Computed values

Within PBE, TiNiSi3 (space group Cmmm) is found to have a cell volume of 287.2 Å³ and a number of formula units Z of 4.
Within r2SCAN, Ga3AlO6 (space group Pna21) is found to have a unit-cell volume of 393.2 Å³, a number of formula units Z of 4 and a volume per atom of 9.830 Å³.
Within r2SCAN+rVV10, ScHg2Sn (space group I4/mmm) is found to have a volume of the unit cell of 175.4 Å³, a number of formula units Z of 2 and a volume per atom of 21.92 Å³.
LaNi2In (space group P63/mmc) was studied in PET-OMat-S (machine-learned potential), where its cell volume V equals 160.5 Å³ and its number of formula units Z equals 2.
Within LDA, rock-salt VN (space group Fm-3m) is found to have a volume of the conventional unit cell of 66.14 Å³ and a number of atoms in the cell of 8.
Within r2SCAN+rVV10, Sb4Si3O12 (space group I-43d) is found to have a unit cell volume (Z = 4) of 1067 Å³.
Within r2SCAN, RbRaF6 (space group Pm-3) is found to have a cell volume V (Z = 1) of 140.1 Å³ and a volume per atom of 17.52 Å³.
Au2Cu2InSn (space group I4mm) was studied in HSE06, where its volume of the unit cell equals 217.3 Å³ and its number of formula units Z equals 2.
Within r2SCAN, NbGe2 (space group P6222) is found to have a volume of the unit cell of 145.5 Å³, a number of formula units Z of 3 and a volume per atom of 16.17 Å³.
Within r2SCAN, Zr2O(AsO4)2 (space group Cmce) is found to have a unit cell volume of 749.3 Å³ and a number of formula units Z of 4.
Within optB88-vdW, cubic BaZrO3 (space group Pm-3m) is found to have a volume of the conventional unit cell (Z = 1) of 76.11 Å³.
LaRu2AsP (space group P4/nmm) was studied in PBEsol, where its unit-cell volume equals 176.7 Å³ and its number of formula units Z equals 2.
Within revTPSS, AuCl3 (space group P21/c) (remark: it relaxed far from the starting structure) is found to have a unit cell volume of 628.6 Å³ and a number of atoms in the cell of 16.
Within r2SCAN, Ca4LuO(BO3)3 (space group Cm) is found to have a unit-cell volume (36 atoms) of 438.8 Å³.
Within MACE-MPA-0 (machine-learned potential), Sr2MgBiO6 (space group Fm-3m) is found to have a cell volume V of 575.0 Å³, a number of formula units Z of 4 and a volume per atom of 14.37 Å³.
Ni2InSnO6 (space group R3) was studied in r2SCAN, where its unit-cell volume (hexagonal axes) equals 324.9 Å³ and its number of atoms in the cell equals 30.
Mn3O4 (space group F-43m) was studied in PBE, where its conventional cell volume (Z = 8) equals 624.3 Å³.
FeSb2 (space group I4/mcm) was studied in PBEsol, where its unit cell volume equals 223.6 Å³ and its number of atoms in the cell equals 12.
Within r2SCAN+rVV10, KTlPaCl6 (space group P-31c) is found to have a volume of the conventional unit cell (18 atoms) of 611.1 Å³ and a volume per atom of 33.95 Å³.
Within MACE-MPA-0+D3(BJ) (machine-learned potential), In2TeSe (space group Cm) is found to have a unit-cell volume of 520.4 Å³ and a number of formula units Z of 4.
MgY2Sb2 (space group P4/mbm) was studied in PET-MAD-S 1.6 (machine-learned potential), where its cell volume V equals 268.8 Å³ and its number of atoms in the cell equals 10.
Within rMS-RPBEl, MnPd2In (space group Fm-3m) is found to have a volume of the unit cell of 259.4 Å³, a number of formula units Z of 4 and a volume per atom of 16.21 Å³.
Within r2SCAN+SOC, Ta5V3W2Ru2 (space group I4mm) is found to have a cell volume (Z = 2) of 375.9 Å³.
FeW17S36 (space group Amm2) was studied in r2SCAN+rVV10, where its conventional cell volume equals 1953 Å³ and its number of atoms in the cell equals 108.